Simulation summary

PET-MAD-S 1.6 (machine-learned potential) gives chalcopyrite CuGaSe2 a unit cell volume of 350.1 Å³ and a number of formula units Z of 4. r2SCAN gives AlCrF6 (Fm-3m) a unit cell volume (32 atoms) of 405.3 Å³.